First-principles data

- Ca₃Ag₃In in C2/m, No. 12: DFT-r2SCAN plasma frequency 3.51 eV, rms Fermi velocity 4.64 ×10⁵ m/s, resistivity times mean free path 20.5 ×10⁻¹⁶ Ω m², lowest plasma frequency 2.63 eV, highest plasma frequency 4.14 eV, resistivity times mean free path along best axis 15.2 ×10⁻¹⁶ Ω m²
- MgMnIrO₆ in P3̄1c, No. 163: DFT-HSE06 calculated least direct gap 0.81 eV